First-principles data

We ran r²SCAN on Zr₅Ge₃B (P6₃/mcm) and found that its magnitude of C_Q(B) is 0.570 MHz and its highest B NQR frequency is 0.285 MHz.
When MgZnO₂ (P3m1) is calculated with r²SCAN, the magnitude of C_Q(Zn) is 24.3 MHz and the highest Zn NQR frequency is 7.28 MHz.
We ran r²SCAN on Li3Mg2SbS6 (C2/m) and found that its magnitude of C_Q(Sb) is 10.2 MHz and its highest Sb NQR frequency is 3.01 MHz.
When Hf₂MoCo (P4/mmm) is calculated with r²SCAN, the magnitude of C_Q(Mo) is 3.07 MHz, the highest Mo NQR frequency is 0.922 MHz, the V_zz at the Co nucleus is 5.18 ×10²¹ V/m², the cobalt electric field gradient (EFG) asymmetry parameter is 0.00, the magnitude of C_Q(Co) is 52.6 MHz and the highest Co NQR frequency is 11.3 MHz.
We ran r²SCAN on LaCu₁₀In (Pmmm) and found that its magnitude of C_Q(In) is 229 MHz and its highest In NQR frequency is 38.1 MHz.
We ran r²SCAN on Fe2PdPt4Cu (P4mm) and found that its magnitude of C_Q(Cu) is 3.43 MHz and its highest Cu NQR frequency is 1.72 MHz.
When Ac₂MgMnS₆ (P2₁/c) is calculated with r²SCAN, the magnitude of C_Q(Mn) is 12.7 MHz, the highest Mn NQR frequency is 3.80 MHz, the V_zz at the Ac nucleus is -10.8 ×10²¹ V/m² and the actinium electric field gradient (EFG) asymmetry parameter is 1.
When stannite Cu₂ZnSiS₄ (I4̄2m) is calculated with r²SCAN, the magnitude of C_Q(Zn) is 9.83 MHz, the highest Zn NQR frequency is 2.95 MHz, the V_zz at the Si nucleus is 0.12 ×10²¹ V/m², the silicon electric field gradient (EFG) asymmetry parameter is 0.00, the V_zz at the S nucleus is 9.75 ×10²¹ V/m² and the sulfur electric field gradient (EFG) asymmetry parameter is 0.47.
When Nb₃Sb₂S₆ (P6₃/mcm) is calculated with r²SCAN, the magnitude of C_Q(Sb) is 379 MHz and the highest Sb NQR frequency is 114 MHz.
We ran r²SCAN+rVV10 on CsUOBr₄ (C2/m) and found that its magnitude of C_Q(O) is 1.53 MHz and its highest O NQR frequency is 0.457 MHz.
When Tl3ScSb2Te6 (C2/m) is calculated with r²SCAN+rVV10, the magnitude of C_Q(Sb) is 25.7 MHz and the highest Sb NQR frequency is 7.71 MHz.
When HfNb2Si (Cmcm) is calculated with r²SCAN, the magnitude of C_Q(Nb) is 35.1 MHz, the highest Nb NQR frequency is 5.64 MHz, the V_zz at the Si nucleus is -1.01 ×10²¹ V/m² and the silicon electric field gradient (EFG) asymmetry parameter is 0.50.
When Cs₂KScSb₂ (Ibam) is calculated with r²SCAN+rVV10, the magnitude of C_Q(K) is 4.52 MHz, the highest K NQR frequency is 2.30 MHz, the V_zz at the Sc nucleus is -1.93 ×10²¹ V/m², the scandium electric field gradient (EFG) asymmetry parameter is 0.03, the magnitude of C_Q(Sc) is 10.3 MHz and the highest Sc NQR frequency is 2.20 MHz.
When TiNbAu (P2₁/m) is calculated with r²SCAN, the magnitude of C_Q(Nb) is 57.3 MHz and the highest Nb NQR frequency is 9.50 MHz.
We ran r²SCAN on GdY₂Mg₃ZnGa₂ (Amm2) and found that its magnitude of C_Q(Ga) is 18.2 MHz and its highest Ga NQR frequency is 9.10 MHz.
When Ce₃(BO₃)₂Cl₃ (P6₃/m) is calculated with r²SCAN+U, the magnitude of C_Q(O) is 2.95 MHz, the highest O NQR frequency is 0.784 MHz, the V_zz at the Cl nucleus is -5.49 ×10²¹ V/m², the chlorine electric field gradient (EFG) asymmetry parameter is 0.30, the magnitude of C_Q(Cl) is 10.9 MHz and the highest Cl NQR frequency is 5.50 MHz.
We ran r²SCAN+U on BiMnWO₆ (Cc) and found that its magnitude of C_Q(Mn) is 27.3 MHz, its highest Mn NQR frequency is 7.65 MHz, its V_zz at the W nucleus is 12.9 ×10²¹ V/m² and its tungsten electric field gradient (EFG) asymmetry parameter is 0.89.
We ran r²SCAN on SrLa₄Al₄TiO₁₅ (Cmmm) and found that its magnitude of C_Q(Ti) is 7.50 MHz and its highest Ti NQR frequency is 1.60 MHz.
When CaMgAgGa₂ (I4̄m2) is calculated with r²SCAN, the magnitude of C_Q(Mg) is 3.00 MHz, the highest Mg NQR frequency is 0.899 MHz, the V_zz at the Ag nucleus is -4.16 ×10²¹ V/m², the silver electric field gradient (EFG) asymmetry parameter is 0.00, the V_zz at the Ga nucleus is -4.37 ×10²¹ V/m² and the gallium electric field gradient (EFG) asymmetry parameter is 0.54.
When RbCu₂(CN)₃·H₂O (P2₁/c) is calculated with r²SCAN+rVV10, the magnitude of C_Q(O) is 9.39 MHz and the highest O NQR frequency is 2.58 MHz.
When TaS₂Br (Cmcm) is calculated with r²SCAN+rVV10, the magnitude of C_Q(S) is 5.26 MHz, the highest S NQR frequency is 2.82 MHz, the V_zz at the Br nucleus is -30.0 ×10²¹ V/m², the bromine electric field gradient (EFG) asymmetry parameter is 0.30, the magnitude of C_Q(Br) is 224 MHz and the highest Br NQR frequency is 114 MHz.
We ran r²SCAN on Ti₃Mo₂Zn (Cmmm) and found that its magnitude of C_Q(Zn) is 8.71 MHz and its highest Zn NQR frequency is 2.54 MHz.
We ran r²SCAN on LaCu2GeN (Cmcm) and found that its magnitude of C_Q(Cu) is 23.1 MHz, its highest Cu NQR frequency is 11.7 MHz, its V_zz at the Ge nucleus is -4.11 ×10²¹ V/m², its germanium electric field gradient (EFG) asymmetry parameter is 0.02, its magnitude of C_Q(Ge) is 19.5 MHz and its highest Ge NQR frequency is 3.25 MHz.
We ran r²SCAN on Zr₅MnSb₂ (I4/mcm) and found that its magnitude of C_Q(Sb) is 154 MHz and its highest Sb NQR frequency is 40.8 MHz.
We ran r²SCAN+U+rVV10 on RbK₂TiCl₆ (P1) and found that its magnitude of C_Q(Ti) is 54.1 MHz and its highest Ti NQR frequency is 11.6 MHz.
We ran r²SCAN+rVV10 on Rb₂GeOSeS (C2/m) and found that its magnitude of C_Q(S) is 26.6 MHz and its highest S NQR frequency is 13.3 MHz.
When CaLa₂SiN (P4/mmm) is calculated with r²SCAN, the magnitude of C_Q(N) is 1.05 MHz and the highest N NQR frequency is 0.786 MHz.
When SrLa₂Cu₂ (P4/mbm) is calculated with r²SCAN, the magnitude of C_Q(La) is 29.2 MHz, the highest La NQR frequency is 5.99 MHz, the V_zz at the Cu nucleus is -4.45 ×10²¹ V/m², the copper electric field gradient (EFG) asymmetry parameter is 0.46, the magnitude of C_Q(Cu) is 23.7 MHz and the highest Cu NQR frequency is 12.2 MHz.
We ran r²SCAN on CoGeS (P2₁/c) and found that its magnitude of C_Q(Ge) is 59.3 MHz, its highest Ge NQR frequency is 9.52 MHz, its V_zz at the S nucleus is 4.83 ×10²¹ V/m², its sulfur electric field gradient (EFG) asymmetry parameter is 0.47, its magnitude of C_Q(S) is 8.11 MHz and its highest S NQR frequency is 4.20 MHz.
When In₂GeS₄ (C2/m) is calculated with r²SCAN, the magnitude of C_Q(Ge) is 5.33 MHz and the highest Ge NQR frequency is 0.834 MHz.
We ran r²SCAN+rVV10 on RbK(OH)Br (P2₁/m) and found that its magnitude of C_Q(K) is 1.04 MHz, its highest K NQR frequency is 0.592 MHz, its V_zz at the O nucleus is 14.3 ×10²¹ V/m², its oxygen electric field gradient (EFG) asymmetry parameter is 0.06, its magnitude of C_Q(O) is 8.85 MHz and its highest O NQR frequency is 2.65 MHz.
When Mg₂Ir₅CuB₂ (P4/mbm) is calculated with r²SCAN, the magnitude of C_Q(Cu) is 6.76 MHz, the highest Cu NQR frequency is 3.38 MHz, the V_zz at the B nucleus is 0.49 ×10²¹ V/m², the magnitude of C_Q(B) is 0.480 MHz and the highest B NQR frequency is 0.240 MHz.